{"formula": "amorphous Ge24As20Te56", "xc": "r²SCAN+rVV10", "remark": "a learned potential made the glass; this method failed its lab check; its conductivities tend to be low", "Allen-Feldman thermal conductivity at 300 K [W/(m K)]": 0.128, "thermal diffusivity at 300 K [mm²/s]": 0.105}
{"formula": "orthorhombic Sr2SnSe3F2", "sg": "Pnma", "xc": "r²SCAN", "mean Bader basin volume (Sr) [Å³]": 17.9, "mean Bader basin volume (Sn) [Å³]": 18.9, "mean Bader basin volume (Se) [Å³]": 33.5, "mean Bader basin volume (F) [Å³]": 14.4}
{"formula": "β-gallium(III) oxide", "sg": "C2/m", "case": "Li incorporated on the Ga sublattice next to interstitial H", "xc": "HSE", "remark": "the host may rearrange around Li_Ga–H_i(+2)", "binding energy (positive if they attract) (Fermi level at the host's own trapped hole's level) [eV]": 0.42}
{"formula": "trigonal potassium tellurite (K2TeO3)", "sg": "P-3", "xc": "r²SCAN", "mean Bader basin volume (K) [Å³]": 20.0, "mean Bader basin volume (Te) [Å³]": 23.4, "mean Bader basin volume (O) [Å³]": 19.2}
{"formula": "tetragonal Li5PS", "sg": "P4/mmm", "xc": "rev-vdW-DF2", "lowest optical phonon at the zone centre (negative if imaginary) [cm⁻¹]": 167.8}
{"formula": "a-Si-La-O-N (cation ratio Si:La = 95:5, N/(N+O) = 0.79)", "xc": "r²SCAN", "remark": "a learned potential made the glass", "static dielectric constant": 9.072}
{"formula": "orthorhombic Ca2AuN", "sg": "Cmcm", "case": "electrons in the conduction band", "xc": "HSE06 + spin-orbit coupling", "Seebeck coefficient at 300 K (doping 1e+21 per cm³) [μV/K]": -23}
{"formula": "monoclinic Ca2Fe2Ge2N", "sg": "C2/m", "xc": "MS-PBEl", "remark": "doubtful: it includes the strain energy of another functional's geometry", "formation energy [eV per atom]": -0.45}
{"formula": "monoclinic Sr8Ni3N8", "sg": "C2/m", "xc": "r²SCAN shifted to the HSE06 gap", "refractive index at long wavelengths": 2.58, "electronic permittivity": 6.66, "refractive index at 589 nm": 2.92, "birefringence at long wavelengths": 0.464, "birefringence at 589 nm": 0.771, "onset of direct absorption at 1 per μm [eV]": 1.43}
{"formula": "orthorhombic Pb3ZrTi2O9", "sg": "Pmm2", "case": "O vacancy, site 1d at 0.5 0.5 0.11", "xc": "HSE", "remark": "further charges may be stable", "transition level above valence band (+2/+1) [eV]": 2.97, "transition level below conduction band (+2/+1) [eV]": 0.42}
{"formula": "tetragonal Sc2MgCu2", "sg": "P4/mbm", "xc": "r²SCAN", "bulk modulus [GPa]": 79}
{"formula": "trigonal Ba3CaMg5Bi6", "sg": "P31m", "xc": "HSE", "calculated least direct gap [eV]": 1.12}
{"formula": "rhombohedral hafnium(IV) nitride (Hf3N4)", "sg": "R-3m", "xc": "r²SCAN", "electronic permittivity": 8.78, "ionic permittivity": 53.3, "refractive index": 2.96, "birefringence": 0.207, "reflectance below the gap": 0.245, "electronic polarisability [Å³ per formula unit]": 14.5}
{"formula": "orthorhombic ZrMn4Ge6", "sg": "Fmm2", "xc": "r²SCAN", "calculated band gap [eV]": 0.00}
{"formula": "rhombohedral Ba2SnAl", "sg": "R3m", "case": "on the lattice of Ba2GaAl", "xc": "GGA-PBEsol", "remark": "doubtful", "density of states within about 0.2 eV of the Fermi level [states/eV per atom]": 0.845, "mean Fermi velocity [10⁵ m/s]": 3.125}
{"formula": "orthorhombic BaMgGeS4", "sg": "Fdd2", "xc": "HSE", "calculated least direct gap [eV]": 3.88, "calculated band gap with spin-orbit coupling [eV]": 3.84}
{"formula": "rhombohedral CsCo2InCl8", "sg": "R-3", "xc": "HSE", "calculated least direct gap [eV]": 3.76}
{"formula": "rhombohedral Na4NpTa3N8", "sg": "R-3m", "xc": "r²SCAN", "net magnetic moment [μB per atom]": 0.12}
{"formula": "monoclinic Ag2CuNiF6", "sg": "P21/c", "xc": "r²SCAN+U", "mean Bader basin volume (Ag) [Å³]": 17.8, "mean Bader basin volume (Cu) [Å³]": 8.6, "mean Bader basin volume (Ni) [Å³]": 8.4, "mean Bader basin volume (F) [Å³]": 11.6}
{"formula": "hexagonal NaHg2O2I", "sg": "P6222", "case": "electrons in the conduction band", "xc": "r²SCAN + spin-orbit coupling", "Seebeck coefficient at 900 K (doping 1e+18 per cm³) [μV/K]": -547, "Seebeck coefficient at 900 K (doping 1e+19 per cm³) [μV/K]": -350, "Seebeck coefficient at 900 K (doping 1e+20 per cm³) [μV/K]": -166}
{"formula": "AlSb0.25As0.75–GaSb0.5625As0.4375 heterointerface on a (001) InP substrate", "xc": "HSE06 + spin-orbit coupling", "electron barrier from the first layer into the second [eV]": -0.143, "hole barrier from the first layer into the second [eV]": -0.664, "calculated first layer's gap [eV]": 1.500, "calculated second layer's gap [eV]": 0.693}
{"formula": "chalcopyrite zinc silicon arsenide", "sg": "I-42d", "xc": "GGA-PBE", "formation energy [eV per atom]": -0.20, "expt.": "formation enthalpy -92.9 kJ/mol, or -0.241 eV/atom"}
{"formula": "C4H10Cl2FeN2", "sg": "C2/c", "xc": "r²SCAN+rVV10", "field gradient Vzz (Cl) [×10²¹ V/m²]": -5.81, "field gradient's asymmetry (Cl)": 0.43, "quadrupole coupling size (Cl) [MHz]": 11.5, "highest NQR line (Cl) [MHz]": 5.92}
{"formula": "tetragonal Sr2MgRh4Bi3", "sg": "P-4m2", "xc": "r²SCAN", "permittivity at 633 nm (ε1)": -3.5, "permittivity at 633 nm (ε2)": 16}
{"formula": "chalcopyrite CdSiAs2", "sg": "I-42d", "xc": "HSE", "calculated least direct gap [eV]": 1.43, "calculated band gap with spin-orbit coupling [eV]": 1.38, "expt.": "band gap 1.6 eV, band gap 1.6 eV (chalcopyrite, 298 K)"}
{"formula": "AuRuO2", "sg": "R-3m", "xc": "r²SCAN", "formation energy [eV per atom]": -0.61}
{"formula": "hexagonal tungsten disulphide (WS2)", "sg": "P-6m2", "case": "P incorporated on the S sublattice, site 2h at 1/3 2/3 0.08", "xc": "r²SCAN+rVV10 with HSE06 band edges", "transition level above valence band (0/-1) [eV]": 0.12, "transition level below conduction band (0/-1) [eV]": 1.56}
{"formula": "LaY6Sc", "sg": "P4/mmm", "xc": "r²SCAN", "electrons per atom (filled shells, La 5d)": 2.6, "band centre from the Fermi level (filled shells, La 5d) [eV]": -0.98, "electrons per atom (filled shells, La 4f)": 0.1, "band centre from the Fermi level (filled shells, La 4f) [eV]": -0.55, "electrons per atom (filled shells, Y 4d)": 2.0, "band centre from the Fermi level (filled shells, Y 4d) [eV]": -0.90}
{"formula": "Co3Cu", "sg": "P-6m2", "xc": "HSE", "formation energy [eV per atom]": -0.02}
{"formula": "orthorhombic arsenic (As)", "sg": "Cmce", "xc": "r²SCAN+rVV10", "interband ε2 (3 eV)": 21, "interband ε2 (5 eV)": 14}
{"formula": "SrZn2Al5", "sg": "Immm", "xc": "r²SCAN", "colour CIELAB (L*)": 86, "colour CIELAB (a*)": -2, "colour CIELAB (b*)": -4, "colour CIELAB (C*)": 4}
{"formula": "orthorhombic La2PdAg", "sg": "Amm2", "xc": "r²SCAN", "wavelength (dip in reflectance) [nm]": 430, "reflectance (dip in reflectance) [%]": 39}